Computed values

compound  symmetry  functional  VB1–VB2 splitting [eV]
CaCuSbTe3  P21/m  r²SCAN+rVV10  0.25
Tl5AsBr8  F-43m  r²SCAN+rVV10  0.63
cesium yttrium zirconium sulfide Cs3Y3ZrS8  R-3m  r²SCAN+rVV10  0.00
C4H9FNO3P  P2_12_12_1  r²SCAN+rVV10  0.00
K2HgSnI4  C2/m  r²SCAN+rVV10  0.41
NaAgHfCl6  P-31c  r²SCAN+rVV10  0.00
Cs2PSe5  P-1  r²SCAN+rVV10  0.06
PbCs2Cl2F2  I4/mmm  r²SCAN+rVV10  1.37
MgAl2O4  Imma  DFT (r2SCAN)  0.10
strontium calcium lead chloride SrCaPbCl6  P4_2nm  r²SCAN+rVV10  0.00
barium cerium cadmium sulfide Ba2CeCdS5  Cmc2_1  r²SCAN+rVV10  0.02
GeN4H10F6  P2_1/c  r²SCAN+rVV10  0.00